1. trigonal N8Th6Y3 in P-31m, No. 162: r2SCAN, quasi-harmonic to first order, at constant pressure, with the electrons' part, if any r2SCAN-calculated heat capacity Cp at 300 K 386 J/(mol K)
2. orthorhombic InPY3 in Pnma, No. 62: r2SCAN+rVV10 energy above hull (E_hull) 20 meV atom⁻¹, cohesive energy 4.88 eV atom⁻¹, electronic density of states at the Fermi level N(EF) 0.57 per eV per atom, γ_band 6.70 mJ/(mol K²), mass per unit volume 5.10 g/cm^3
3. orthorhombic Co2MgNi2Y in Imm2, No. 44: PBEsol+DMFT at 600 K with a fixed double counting proportion of states on the magnetic ions at the poorer edge of the DMFT band gap, defined as 0 if the gap is absent or set by a broad band 0.00 %, electronic heat capacity coefficient by DMFT 40.2 mJ/(mol K²)
4. BaSrFe2C6 in Fm-3m, on the lattice of BaSrFe2O6: PBEsol+DMFT Sommerfeld parameter γ 41.78 mJ/(mol K²)
5. TiAl3 in Pmmm: PBEsol+DMFT Sommerfeld parameter γ 5.372 mJ/(mol K²)
6. orthorhombic Ga3Ni2Sr in Cmcm, No. 63: r2SCAN energy above hull (E_hull) 0.0 meV atom⁻¹, cohesive energy 3.78 eV atom⁻¹, electronic density of states at the Fermi level N(EF) 0.49 per eV per atom, γ_band 6.90 mJ/(mol K²), mass per unit volume 6.77 g/cm^3
7. tetragonal AlFeGe(001) surface in P4/nmm, No. 129, 10.9 Å film: PBEsol+DMFT Sommerfeld parameter γ 5.259 mJ/(mol K²)
8. Ge5Te6 in C2/m: r2SCAN+rVV10 energy above hull (E_hull) 53 meV atom⁻¹, cohesive energy 3.22 eV atom⁻¹, electronic density of states at the Fermi level N(EF) 0.54 per eV per atom, γ_band 14.0 mJ/(mol K²), mass per unit volume 6.34 g/cm^3, energy of formation including the spin-orbit interaction -0.007 eV atom⁻¹
9. trigonal CaNi3Sr in P3m1, No. 156: r2SCAN+rVV10 energy above hull (E_hull) 43 meV atom⁻¹, cohesive energy 3.82 eV atom⁻¹, electronic density of states at the Fermi level N(EF) 0.66 per eV per atom, γ_band 7.75 mJ/(mol K²), mass per unit volume 4.33 g/cm^3
10. tetragonal Ba2CoO7Si2: r2SCAN+U S_vib(50 K) 23 J/(mol K), S_vib(100 K) 74 J/(mol K), S_vib(200 K) 172 J/(mol K), S_vib(298 K) 250 J/(mol K), S_vib(600 K) 421 J/(mol K), S_vib(1000 K) 564 J/(mol K)
11. hexagonal BeNaSb in P63/mmc, No. 194: r2SCAN constant-volume heat capacity at 50 K 23.4 J/(mol K), constant-volume heat capacity at 100 K 43.2 J/(mol K), constant-volume heat capacity at 200 K 58.8 J/(mol K), constant-volume heat capacity at 298 K 65.7 J/(mol K), constant-volume heat capacity at 600 K 72.3 J/(mol K), constant-volume heat capacity at 1000 K 73.8 J/(mol K)
12. cubic AlC2GaTi6 in Fm-3m, No. 225: PET-OMAD-S (machine-learned potential) isotropically averaged linear thermal expansion coefficient (TEC) at 300 K 5.808 ×10⁻⁶ K⁻¹, Gruneisen gamma at 300 K 1.069, Cp(300 K) 205.5 J/(mol K), entropy (298.15 K) 224.3 J/(mol K)
13. orthorhombic GeSnSr2Te5 in Cmc21, No. 36: r2SCAN+rVV10 energy above hull (E_hull) 28 meV atom⁻¹, cohesive energy 3.63 eV atom⁻¹, electronic density of states at the Fermi level N(EF) 0.12 per eV per atom, γ_band 2.52 mJ/(mol K²), mass per unit volume 5.59 g/cm^3, energy of formation including the spin-orbit interaction -0.962 eV atom⁻¹
14. orthorhombic MnN3Zr2 in Immm, No. 71: r2SCAN energy above hull (E_hull) 70 meV atom⁻¹, cohesive energy 6.28 eV atom⁻¹, electronic density of states at the Fermi level N(EF) 0.28 per eV per atom, γ_band 3.90 mJ/(mol K²), mass per unit volume 6.98 g/cm^3
15. sperrylite (As2Pt): PBEsol isotropically averaged linear thermal expansion coefficient (TEC) at 300 K 6.655 ×10⁻⁶ K⁻¹, Gruneisen gamma at 300 K 1.456, Cp(300 K) 69.87 J/(mol K), entropy (298.15 K) 89.13 J/(mol K)
16. orthorhombic CV2Zr in Cmcm, No. 63: PBEsol+DMFT Sommerfeld parameter γ 7.660 mJ/(mol K²)
17. cubic GdP in Fm-3m, No. 225: r2SCAN constant-volume heat capacity at 50 K 13.6 J/(mol K), constant-volume heat capacity at 100 K 29.6 J/(mol K), constant-volume heat capacity at 200 K 42.6 J/(mol K), constant-volume heat capacity at 298 K 46.4 J/(mol K), constant-volume heat capacity at 600 K 49.0 J/(mol K), constant-volume heat capacity at 1000 K 49.6 J/(mol K)
18. monoclinic CoFe3Mn2 in C2/m, No. 12, +1.6% biaxial strain in the (001) plane, other dimensions held: PBEsol+DMFT Sommerfeld parameter γ 58.194 mJ/(mol K²)
19. tetragonal HfIn2Mg in P4/mmm, No. 123: r2SCAN energy above hull (E_hull) 6 meV atom⁻¹, cohesive energy 3.44 eV atom⁻¹, electronic density of states at the Fermi level N(EF) 0.32 per eV per atom, γ_band 3.00 mJ/(mol K²), mass per unit volume 8.49 g/cm^3, energy of formation including the spin-orbit interaction -0.223 eV atom⁻¹
20. amorphous Sb43Si19Se28Te10: r2SCAN+rVV10 (remark: a learned potential made the glass) vibrational entropy S_vib at 300 K 4.97 k_B per atom, zero-point energy (ZPE) 28.5 meV atom⁻¹
21. TaCoNiRu in Pmmm: r2SCAN energy above hull (E_hull) 31 meV atom⁻¹, cohesive energy 6.16 eV atom⁻¹, electronic density of states at the Fermi level N(EF) 0.53 per eV per atom, γ_band 5.00 mJ/(mol K²), mass per unit volume 12.78 g/cm^3, energy of formation including the spin-orbit interaction -0.256 eV atom⁻¹
22. tetragonal AgTi2 in I4/mmm, No. 139, +1.5% uniaxial strain along [100], other dimensions held: PBEsol+DMFT Sommerfeld parameter γ 4.716 mJ/(mol K²)
23. monoclinic Ga2Sb4Sr3 in C2/c, No. 15: r2SCAN+rVV10 constant-volume heat capacity at 50 K 110.7 J/(mol K), constant-volume heat capacity at 100 K 178.2 J/(mol K), constant-volume heat capacity at 200 K 210.6 J/(mol K), constant-volume heat capacity at 298 K 217.8 J/(mol K), constant-volume heat capacity at 600 K 223.2 J/(mol K), constant-volume heat capacity at 1000 K 224.1 J/(mol K)
24. tetragonal AlCoCuRu in P4mm, No. 99: PBEsol+DMFT Sommerfeld parameter γ 19.100 mJ/(mol K²)